Computed values

Crystal; Space group; Theory; Result
La2NSF; C2/m; r²SCAN; "volume of the unit cell 428.6 Å³; number of formula units Z 4"
Co1 Ga8 Gd2; P4/mmm; r²SCAN; "volume of the unit cell (Z = 1) 197.2 Å³; volume per atom 17.93 Å³"
Ca3Ag4Au3; P21/m; r²SCAN; "volume of the unit cell (80 atoms) 1750 Å³; volume per atom 21.88 Å³"
Ba2 O4 Po1; Cmce; r²SCAN; "volume of the unit cell 526.7 Å³; number of atoms in the cell 28"
WMoGe4; C2/m; PBEsol; "volume of the unit cell 178.5 Å³; number of formula units Z 2"
HfRh; Pmma; r²SCAN; volume of the unit cell (12 atoms) 206.5 Å³
C2 Ge5 Hf3 Si4; R3m; r²SCAN; "volume of the unit cell (hexagonal axes) 792.8 Å³; number of atoms in the cell 42"
Co3 Ni1 Si8; Cmmm; GFN1-xTB (tight binding); "volume of the unit cell 333.4 Å³; number of atoms in the cell 24"
Ag1 Au2 Sn4; R3̄m; PBEsol; volume of the unit cell (hexagonal axes, Z = 3) 493.3 Å³
F6 Fr2 Pu1; P3̄m1; r²SCAN+U; "volume of the unit cell 196.8 Å³; number of atoms in the cell 9"
O3 Si1 Zn1; Cm; PBEsol; "volume of the unit cell (20 atoms) 198.6 Å³; volume per atom 9.930 Å³"
YbPdPb; P-62m; PET-OMat-S (machine-learned potential); "volume of the unit cell 201.3 Å³; number of atoms in the cell 9"
Ir1 N2 Pb2 Rh1; Pmmm; r²SCAN; volume of the unit cell (Z = 1) 112.5 Å³
orthorhombic Ba₂LaCu₃O₇; -; PBEsol; "volume of the unit cell (13 atoms) 176.8 Å³; volume per atom 13.60 Å³"
O4 V1 Zr1; Pc; HSE06; "volume of the unit cell 127.6 Å³; number of formula units Z 2"
Mg2 Tl1; P6̄2m; r²SCAN; volume of the unit cell (9 atoms) 207.6 Å³
TiSSe; I212121; PET-OMAD-S (machine-learned potential); "volume of the unit cell 308.7 Å³; number of formula units Z 4"
TiNbVAl; F-43m; r²SCAN; "volume of the unit cell 260.0 Å³; number of formula units Z 4"
Au2SrSnO4; P-3m1; WC; "volume of the unit cell (8 atoms) 138.2 Å³; volume per atom 17.27 Å³"
Ga1 Mg4 Sc5; P4/mmm; r²SCAN; "volume of the unit cell 222.3 Å³; number of atoms in the cell 10"
MgHgSe2; Pmn21; PBEsol; "volume of the unit cell 220.0 Å³; number of atoms in the cell 8; volume per atom 27.50 Å³"
EuGe3; P63/mmc; PBEsol; volume of the unit cell (Z = 2) 162.3 Å³
O1 Sc6 Sn2; Fm3̄m; r²SCAN; "volume of the unit cell 718.6 Å³; number of formula units Z 4"
Ba1 Cd1 F1 P1; P4/nmm; r²SCAN+D3(BJ); volume of the unit cell (8 atoms) 176.8 Å³
antiperovskite Sr₃NSb; -; HSE06; "volume of the unit cell 139.5 Å³; number of formula units Z 1"
Ba2PbGeO6; P4/mmm; r²SCAN; "volume of the unit cell 141.5 Å³; number of atoms in the cell 10"
Al2 Ga1 N2 P1; I4̄m2; PET-OMat-S (machine-learned potential); volume of the unit cell (Z = 2) 166.6 Å³
Cs1 Mg4 P2 Sb1; P4/mmm; HSE06; "volume of the unit cell (Z = 1) 221.9 Å³; volume per atom 27.74 Å³"
Zr2RuGe2; P4/mbm; r²SCAN+D3(BJ); volume of the unit cell (10 atoms) 172.3 Å³
Cu1 Ir4 Ni5 Pt4; P1̄; PET-OMat-S (machine-learned potential); volume of the unit cell (Z = 1) 188.3 Å³
BaTeSe2; P-421m; r²SCAN+rVV10; volume of the unit cell (Z = 2) 236.5 Å³
Ta5Rh; P4/mmm; LDA; "volume of the unit cell (Z = 1) 99.21 Å³; volume per atom 16.53 Å³"